Simulation summary

When Fe2ReO6 in P42/mnm is calculated with r2SCAN, the unit cell volume is 189.0 Å³ and the number of formula units Z is 2.